First-principles data

Within DFT (PBE), anti-CdI2-type Ta₂C is found to have a conventional cell volume (Z = 1) of 41.88 Å³.

HfZrAg2 (space group Cmm2) was studied in DFT (r2SCAN), where its conventional cell volume equals 157.3 Å³ and its number of formula units Z equals 2.

SnCd₂Rb₂Sb (space group P4mm) was studied in DFT (r2SCAN), where its conventional cell volume equals 206.8 Å³, its number of atoms in the cell equals 6 and its volume per atom equals 34.47 Å³.

ZnCdMg₆ (space group I4/mmm) was studied in mBEEF, where its conventional cell volume (16 atoms) equals 335.1 Å³ and its volume per atom equals 20.95 Å³.

Within DFT (PBE), GaInAlSb₃ (space group P1) is found to have a conventional cell volume of 384.5 Å³ and a number of formula units Z of 2.

RuNiLiGe (space group P4/nmm) was studied in DFT (r2SCAN), where its conventional cell volume (Z = 2) equals 95.76 Å³ and its volume per atom equals 11.97 Å³.

Within r2SCAN-L, AuSc (space group P4/nmm) is found to have a conventional cell volume (Z = 2) of 82.06 Å³.

Al3NiN (space group Pm-3m) was studied in DFT (PBEsol), where its conventional cell volume equals 58.62 Å³ and its number of atoms in the cell equals 5.